DFT results

r2SCAN+rVV10 shifted to the HSE06 gap run on rhombohedral PtP2S6 (R3, #146) finished: refractive index extrapolated to infinite wavelength = 2.98, clamped-ion dielectric permittivity ε(∞) = 8.86, real refractive index (589 nm) = 3.80, long-wavelength birefringence = 0.459, optical birefringence at 589 nm = 0.840, photon energy at which the direct absorption coefficient reaches 1 μm⁻¹ = 2.22 eV
r2SCAN shifted to the HSE06 gap run on orthorhombic Fr3Pt2O4 (Cmcm, #63) finished: calculated onset–gap separation (E_onset − E_gap) = 0.03 eV, photon energy at which the direct absorption coefficient reaches 10 μm⁻¹ = 1.05 eV, 589 nm absorption coefficient due to k-conserving transitions = 1.0 per μm, ideal PCE at 0.5 μm absorber thickness (direct transitions only) = 27.5 %